First-principles data

formula  space group  case  theory  result
La2 Mg1 O6 Pd1  P21/c  at a temperature of 300 K  r2SCAN  cubic forces at classical thermal displacements percent of harmonic 15; four phonon percent of heat carrying phonons scattering 5; tunnelling percent of conductivity 8
defect chalcopyrite HgIn2Te4  I-4  at 300 K  r²SCAN+rVV10  cubic forces at classical thermal displacements percent of harmonic 21; four phonon percent of heat carrying phonons scattering 17; tunnelling percent of conductivity 3
Rh5 Sb5 Ta4  I-4  at a temperature of 300 K  r2SCAN  cubic forces at classical thermal displacements percent of harmonic 12; four phonon percent of heat carrying phonons scattering 2; tunnelling percent of conductivity 1
FeIn2PuO8  Cmmm  at 300 K  r²SCAN+U  cubic forces at classical thermal displacements percent of harmonic 14; four phonon percent of heat carrying phonons scattering 13; tunnelling percent of conductivity 8
ordered GaSb0.75As0.25  I-42m  at a temperature of 300 K  r²SCAN+rVV10  cubic forces at classical thermal displacements percent of harmonic 17; four phonon percent of heat carrying phonons scattering 12; tunnelling percent of conductivity 1
BaLaAgSe2S  Cmcm  at 300 K  r²SCAN+rVV10  cubic forces at classical thermal displacements percent of harmonic 21; four phonon percent of heat carrying phonons scattering 11; tunnelling percent of conductivity 5
Ba2Sr(BO3)2  R-3m  at 300 K  r2SCAN  cubic forces at classical thermal displacements percent of harmonic 14; four phonon percent of heat carrying phonons scattering 21; tunnelling percent of conductivity 19
Ga2Al2As2O9  Pbam  at 600 K  r2SCAN  cubic forces at classical thermal displacements percent of harmonic 19
monoclinic aluminum orthoniobate  C2/m  at a temperature of 600 K  r2SCAN  cubic forces at classical thermal displacements percent of harmonic 17; four phonon percent of heat carrying phonons scattering 7; tunnelling percent of conductivity 9
Bi1 Mn1 O5 P1  P21/c  at a temperature of 300 K  r²SCAN+U  cubic forces at classical thermal displacements percent of harmonic 13; four phonon percent of heat carrying phonons scattering 13; tunnelling percent of conductivity 23
ordered Sn0.25Ge0.5Si0.25  I-42d  at a temperature of 600 K  r2SCAN  cubic forces at classical thermal displacements percent of harmonic 21; four phonon percent of heat carrying phonons scattering 18; tunnelling percent of conductivity 1
Cl1 H2 Lu1 O2  P21/m  at a temperature of 300 K  r²SCAN+rVV10  cubic forces at classical thermal displacements percent of harmonic 17
CdZnS2  P-4m2  at 300 K  r2SCAN  cubic forces at classical thermal displacements percent of harmonic 21; four phonon percent of heat carrying phonons scattering 23; tunnelling percent of conductivity 0.00
Cr3B7O13Br  F-43c  at 600 K  r²SCAN+U  cubic forces at classical thermal displacements percent of harmonic 14; four phonon percent of heat carrying phonons scattering 12; tunnelling percent of conductivity 39
Ir1 P1 Te1  Pbca  at a temperature of 600 K  r2SCAN  cubic forces at classical thermal displacements percent of harmonic 15; four phonon percent of heat carrying phonons scattering 10; tunnelling percent of conductivity 1
Cd1 Cu2 S3 Si1 Te1  Cm  at a temperature of 300 K  r2SCAN  cubic forces at classical thermal displacements percent of harmonic 21; four phonon percent of heat carrying phonons scattering 14; tunnelling percent of conductivity 3